Calculated properties

| Formula | Space group | Theory | Result |
|---|---|---|---|
| Hf2Au6Zn | C2/m | r²SCAN | conventional cell volume (Z = 2) 322.0 Å³; volume per atom 17.89 Å³ |
| bismuth sulfide chloride (BiSCl) | Pnma | r²SCAN | unit cell volume 327.0 Å³; number of formula units Z 4 |